r2SCAN run on Ti-Pd-In compound Ti₂Pd₂In in P4/mbm, no. 127 finished: unit cell volume (Z = 2) = 169.4 Å³
HSE06+D3(BJ) run on C₂H₆Br₂SSe in P2₁/c, no. 14 finished: unit cell volume = 706.0 Å³, number of atoms in the cell = 48, volume per atom = 14.71 Å³